Within DFT-r2SCAN, Sb7O5F11 (#5) is found to have an average Bader volume per Sb atom of 19.6 Å3, an average Bader volume per O atom of 13.3 Å3 and an average Bader volume per F atom of 14.9 Å3.
Within r2SCAN+rVV10 and r2SCAN, ZrAg2Cs2Te4 (#21) is found to have an elastic constant C11 of 44.6 GPa, an elastic constant C12 of 15.5 GPa, an elastic constant C13 of 11.0 GPa, an elastic constant C22 of 31.1 GPa, an elastic constant C23 of 15.9 GPa and an elastic constant C33 of 45.4 GPa.
Within DFT-r2SCAN, Al3Ga2 (#166) is found to have an e-ph resistivity at 300 K (I ∥ ab) of 5.261 μΩ-cm, a phonon-limited resistivity along the c axis at 300 K of 4.788 μΩ-cm, a λ of 0.698 and an average distance an electron travels between collisions at 300 K of 11.54 nm.
Within DFT-r2SCAN, Sn2ScY2 (#127) is found to have an ωp of 2.62 eV, an rms electron group velocity at EF of 3.05 ×10⁵ m/s, a product of resistivity and mean free path of 23.9 ×10⁻¹⁶ Ω m², a smallest intraband plasma frequency of 1.69 eV, an ωp,max of 2.98 eV and a ρ × λ (best axis) of 18.8 ×10⁻¹⁶ Ω m².
Within r2SCAN+rVV10, Li2CeI6 (P-31m) is found to have an energy above the ground-state hull of 16 meV/atom, an atomization energy per atom of 3.14 eV atom⁻¹, a mass per unit volume of 4.69 g/cm³ and a formation energy with SOC of -1.324 eV atom⁻¹.
Within DFT-PBEsol, HfRuRhIn (P-43m) is found to have a S-wave velocity of the polycrystalline material of 2.719 km/s and a Debye temperature from elastic constants of 357.2 K.
Within r2SCAN+rVV10, a neutral interstitial copper atom in Pt2S2SeTe (#8) (36 atoms per supercell) is found to have a largest displacement of a host atom of 0.138 angstrom.
ZnHg3Te4 (#160) was studied in DFT (LDA), where its cell volume per atom equals 32.2 Å³/atom.
FeCrV4 (#123) ((001) biaxial strain, ε = +2%) was studied in DFT-HSE06 (remark: without LO-TO splitting), where its maximum zone-center phonon frequency (no LO-TO splitting) equals 366 cm⁻¹.
Within DFT-r2SCAN, Cu3AsS4 (#215) is found to have a compression modulus of 80 GPa.
Ta on U's site in Li4UO5 (I4/m) was studied in r2SCAN with HSE06 band edges, where its no-phonon line energy for electron trapping by the defect in charge state 0 equals 2.86 eV, its structural relaxation energy after a defect of charge 0 captures an electron equals 1.23 eV, its average phonon energy for electron capture in charge state 0 equals 57 meV, its lower bound on the Huang–Rhys factor S for electron capture in charge state 0 equals 21.7, its classical energy barrier to non-radiative electron capture by the defect in charge state 0 equals 0.54 eV and its free-to-bound emission peak (radiative electron capture, initial q = 0) equals 1.63 eV.
IrHf2(001) surface (#62) was studied in DFT-r2SCAN, where its γ_surf equals 2.02 J m⁻².
MoNi12Ge3 (P4/mmm) was studied in DFT-r2SCAN, where its g(EF) equals 0.58 per eV per atom.
Conduction-band electrons in ZrCu2Te3 (#12) was studied in r2SCAN + spin-orbit coupling (remark: The undoped crystal's own electrons and holes change the coefficient by 10 μV/K or more up to 10²⁰ per cm³ at 300 K, up to 10²⁰ at 600 K and up to 10²⁰ at 900 K, and the second set's often at heavier doping and lower temperature too. Those values hang on the overlap, and on giving electrons and holes the same relaxation time. r2SCAN can close a real gap. HSE06 gives these bands a gap of 0.19 eV), where its maximum S²σ/τ at 300 K equals 6.7 ×10¹⁰ W/(m K² s), its maximum S²σ/τ at 600 K equals 12 ×10¹⁰ W/(m K² s) and its maximum S²σ/τ at 900 K equals 16 ×10¹⁰ W/(m K² s).
Free holes in YSbF8 (#11) was studied in r2SCAN + spin-orbit coupling (remark: The holes are so heavy that they may hop rather than move in bands, which the calculation assumes), where its maximum S²σ/τ at 300 K equals 5.5 ×10¹⁰ W/(m K² s), its maximum S²σ/τ at 600 K equals 4.2 ×10¹⁰ W/(m K² s) and its maximum S²σ/τ at 900 K equals 3.4 ×10¹⁰ W/(m K² s).
Within r2SCAN+rVV10, Hf(0001) on W-ended WC(0001) (tungsten carbide structure) is found to have an interfacial spacing d of 2.47 angstrom.